Computed values

| Formula | Space group | Functional | Result |
|---|---|---|---|
| ordered Ga0.25Al0.75N | Cm, No. 8 | DFT (PBEsol) | unit cell volume 171.0 Å³; number of atoms in the cell 16 |
| Sc2O2Te | I4/mmm, No. 139 | DFT (PBE) | unit cell volume 164.4 Å³; number of atoms in the cell 10 |
| ZrTiI4 | Cm | rVV10 | unit cell volume 379.4 Å³; number of atoms in the cell 12 |
| Sc4S2SeTe3 | Imm2, No. 44 | BEEF-vdW | unit cell volume (20 atoms) 498.4 Å³; volume per atom 24.92 Å³ |
| cubic perovskite lead hafnate | - | MS2 | unit cell volume (Z = 1) 70.21 Å³ |
| Ru3ZrO8 | Immm, No. 71 | DFT (r2SCAN) | unit cell volume (Z = 2) 268.1 Å³ |
| ordered InBr0.5Cl0.5 | Pm, No. 6 | DFT (r2SCAN) | unit cell volume 124.4 Å³; number of atoms in the cell 4 |
| AlCuGe2As4 | I-4, No. 82 | r2SCAN+rVV10 | unit cell volume 350.6 Å³; number of formula units Z 2 |